Computed values

Task: estimate the r²SCAN result for Rh5AuZn6 (space group Immm).
Answer: E_hull 0.0 meV atom⁻¹, energy of cohesion 3.73 eV per atom, DOS at the Fermi level 0.37 per eV per atom, bare Sommerfeld coefficient 10.6 mJ/(mol K²), ρ 11.24 g cm⁻³ and SOC-corrected formation energy -0.445 eV per atom

Task: estimate the r²SCAN result for Ta2RhPd (space group I4/mmm).
Answer: E_hull 70 meV atom⁻¹, energy of cohesion 6.75 eV per atom, DOS at the Fermi level 0.72 per eV per atom, bare Sommerfeld coefficient 6.76 mJ/(mol K²), ρ 15.01 g cm⁻³ and SOC-corrected formation energy -0.389 eV per atom

Task: estimate the PBEsol+DMFT result for B2 CoGa (15 GPa).
Answer: Sommerfeld coefficient 3.152 mJ/(mol K²)

Task: estimate the PBEsol+DMFT result for Cu2NiSn (space group P4/mmm) (-3% uniaxial strain along [110]).
Answer: Sommerfeld coefficient 4.208 mJ/(mol K²)

Task: estimate the r2SCAN+rVV10 result for Y4AuTeSe2 (space group P2/m).
Answer: E_hull 50 meV atom⁻¹, energy of cohesion 5.27 eV per atom, DOS at the Fermi level 0.51 per eV per atom, bare Sommerfeld coefficient 9.68 mJ/(mol K²), ρ 6.79 g cm⁻³ and SOC-corrected formation energy -1.644 eV per atom

Task: estimate the r2SCAN+rVV10 result for La5P4S (space group Immm).
Answer: E_hull 4 meV atom⁻¹, energy of cohesion 5.83 eV per atom, DOS at the Fermi level 0.21 per eV per atom, bare Sommerfeld coefficient 5.1 mJ/(mol K²) and ρ 5.20 g cm⁻³

Task: estimate the r²SCAN result for ordered MgSe0.2S0.8 (space group I4/mmm).
Answer: isochoric molar heat capacity at 50 K 7.4 J/(mol K), isochoric molar heat capacity at 100 K 25.0 J/(mol K), isochoric molar heat capacity at 200 K 40.8 J/(mol K), isochoric molar heat capacity at 298 K 45.4 J/(mol K), isochoric molar heat capacity at 600 K 48.8 J/(mol K) and isochoric molar heat capacity at 1000 K 49.4 J/(mol K)

Q: What does r2SCAN+rVV10 give for Cu2CdGeTe4 (space group I-42m)?
A: The isobaric heat capacity at 300 K is 194.4 J/(mol K) and the mass-specific heat capacity at 300 K is 0.237 J g⁻¹ K⁻¹.

Q: What does r²SCAN give for CaNi5Ge3 (space group P4/mbm)?
A: The E_hull is 0.0 meV atom⁻¹, the energy of cohesion is 4.53 eV per atom, the DOS at the Fermi level is 0.41 per eV per atom, the bare Sommerfeld coefficient is 8.73 mJ/(mol K²) and the ρ is 7.28 g cm⁻³.

Task: estimate the r²SCAN result for sillenite-type Bi12GeO20.
Answer: vibrational entropy at 50 K 139 J/(mol K), vibrational entropy at 100 K 343 J/(mol K), vibrational entropy at 200 K 683 J/(mol K), vibrational entropy at 298 K 940 J/(mol K), vibrational entropy at 600 K 1459 J/(mol K) and vibrational entropy at 1000 K 1864 J/(mol K)

Task: estimate the r²SCAN result for Ti3RhC2 (space group P63/mmc).
Answer: E_hull 50 meV atom⁻¹, energy of cohesion 6.68 eV per atom, DOS at the Fermi level 0.31 per eV per atom, bare Sommerfeld coefficient 4.32 mJ/(mol K²) and ρ 6.32 g cm⁻³

Task: estimate the r²SCAN result for PdCu2Ga8 (space group C2/m).
Answer: E_hull 98 meV atom⁻¹, energy of cohesion 3.23 eV per atom, DOS at the Fermi level 0.33 per eV per atom, bare Sommerfeld coefficient 8.6 mJ/(mol K²) and ρ 7.38 g cm⁻³